[r2SCAN+rVV10] C22H24CuN6O10 (space group P-1): Curie-Weiss temperature θ_CW = -0.24 K
[r2SCAN+U] BaCo3O6 (space group C2/m): Curie-Weiss temperature θ_CW = -24 K
[DFT (r2SCAN)] SrAg2GaF8 (space group P2/m, no. 10): Curie-Weiss temperature θ_CW = 290 K
[DFT (r2SCAN)] NaLi6IrO6 (space group C2/m, no. 12): Curie-Weiss temperature θ_CW = 15 K